First-principles data

Ag3 Pd6 Sb1 (P2_1/m) by r2SCAN => field gradient Vzz (Sb) -8.68 ×10²¹ V/m², field gradient's asymmetry (Sb) 0.61, quadrupole coupling size (Sb) 114 MHz, highest NQR line (Sb) 32.2 MHz
La2CdO2 (I4/mmm) by r2SCAN => volume 23.0 Å³ per atom
I-42d ZnGeAs2(110) on Fd-3m Si(110) by r2SCAN+rVV10 => work of separation 2.55 J/m², shortest distance across 2.33 Å, interface dipole -0.237 eV
Gd1 Pt1 Rh1 (Imma) by r2SCAN => formation energy -0.96 eV per atom
As4 B30 P1 Si4 (P-1) by r2SCAN+rVV10 => computed band gap 2.61 eV
InGaAs2(112) [P-4m2] [zincblende (110)]/InSb(110) [F-43m] interface by r2SCAN+rVV10 => work of separation 0.62 J/m², shortest distance across 2.64 Å, interface dipole 0.27 eV
Cu1 F6 Hf1 (Fm-3m) by r2SCAN shifted to the HSE06 gap => refractive index at long wavelengths 1.42, electronic permittivity 2.01, refractive index at 589 nm 1.43, Abbe number 67, onset of direct absorption at 1 per μm 4.49 eV, computed onset above band gap 0.18 eV
hexagonal Pd2Si by r2SCAN => mean phonon frequency (Pd) 136 cm-1, mean phonon frequency (Si) 279 cm-1